Simulation summary

Crystal  Space group  Theory  Result
YScBiSe  R3m  r2SCAN+rVV10  atomization energy per atom 4.84 eV atom⁻¹; mass density 6.88 g/cm^3; DFT+SOC formation energy -1.379 eV atom⁻¹
MgIn2SnN4  I-42m  AFQMC  atomization energy per atom 3.991 eV atom⁻¹
K3NaNp2Te6  C2/m  r2SCAN+rVV10  atomization energy per atom 3.65 eV atom⁻¹; mass density 5.32 g/cm^3; DFT+SOC formation energy -1.244 eV atom⁻¹
KBaP  F-43m  AFQMC  atomization energy per atom 2.904 eV atom⁻¹
Ce6CoBr10  P-1  r2SCAN+rVV10  atomization energy per atom 4.45 eV atom⁻¹; mass density 4.99 g/cm^3
Ba4Sr9Ca2  P-1  r2SCAN meta-GGA  atomization energy per atom 1.87 eV atom⁻¹; mass density 2.79 g/cm^3
PtU2S4  Fdd2  r2SCAN meta-GGA  atomization energy per atom 5.62 eV atom⁻¹; mass density 8.87 g/cm^3